bcc V (110)/InSe (0001) [P6̄m2] stack, fit 2
functional: r2SCAN+rVV10
remark: this method failed a lab check: work of separation
work of separation: 2.08 J/m²

orthorhombic Sb₂Se₃ (100)/cubic AlAs (110) stack
functional: r2SCAN+rVV10
work of separation: 0.43 J/m²
shortest distance across: 2.54 Å
interface dipole: -0.72 eV